Computed values

According to r2SCAN, Hf3S in P6322, #182 has an elastic stiffness c33 of 177.5 GPa, an elastic stiffness c44 of 54.38 GPa, a ν_VRH of 0.344, a polycrystalline longitudinal sound velocity of 4.114 km/s, a transverse elastic wave velocity in the polycrystal of 2.005 km/s and a ΘD (elastic) of 244.3 K. According to r2SCAN, Na2MgSiO4 in Pc, #7 (remark: signs depend on the cell's orientation) has a Pockels tensor component r11 of -1.22 pm/V, a Pockels tensor component r31 of 0.79 pm/V, a Pockels tensor component r53 of 0.54 pm/V, a Pockels tensor component r62 of 0.52 pm/V, a Pockels tensor component r21 of 0.46 pm/V and a Pockels tensor component r23 of -0.11 pm/V. According to r2SCAN, La5In2 in C2/c, #15 has a per-atom electron population of the occupied La(5d) states of 2.2, an occupied La 5d band center relative to the Fermi level of -1.05 eV, a per-atom electron population of the occupied La(4f) states of 0.1, an occupied La 4f band center relative to the Fermi level of -0.71 eV, a per-atom electron population of the occupied In(5s) states of 1.2 and an occupied In 5s band center relative to the Fermi level of -5.25 eV. At the r2SCAN level, Cr4TcMn5H10 in P4/m, #83 shows a theoretical density of 6.29 g/cm^3, a decomposition energy (negative if stable) of 28 meV/atom, an atomisation energy per atom of 3.00 eV per atom and a total DOS at the Fermi energy of 0.27 per eV per atom. According to r2SCAN, Na4EuGe2S6 in C2, #5 has an energy above the convex hull of 0.0 meV/atom, an atomisation energy per atom of 3.73 eV per atom and a theoretical density of 3.26 g/cm^3. In the lab, Na4EuGe2S6 (monoclinic) shows a density of 3.23 g/cm³ (calculated from X-ray cell). According to LDA, Pu2Ni2In in P4/mbm, #127 (remark: not the ground state) has a near-Fermi-level density of states (DOS, window half-width ≈ 0.2 eV) of 3.414 states/eV per atom, a spin polarization near the Fermi level of 82.61 % and a maximum local spin moment of 4.915 Bohr magnetons. According to a dielectric-dependent hybrid+SOC, the LaxBi1−xInO3 (x = 0.5)/LaInxLu1−xO3 (x = 0.5) heterojunction on a (001) LaIn0.5Lu0.5O3 substrate (remark: this method failed a lab check: barrier for electrons) has a conduction band offset ΔEc (positive if lower in La0.5Bi0.5InO3) of 1.618 eV. At the HSE06+SOC level, Ba9Ge4O in I4/m, #87 shows a thermoelectric power of the undoped crystal parallel to the a axis at 300 K of -505 μV/K, a thermoelectric power of the undoped crystal parallel to the a axis at 600 K of -283 μV/K, a thermoelectric power of the undoped crystal parallel to the a axis at 900 K of -218 μV/K, a thermoelectric power of the undoped crystal parallel to the c axis at 300 K of -237 μV/K, a thermoelectric power of the undoped crystal parallel to the c axis at 600 K of -197 μV/K and a thermoelectric power of the undoped crystal parallel to the c axis at 900 K of -146 μV/K.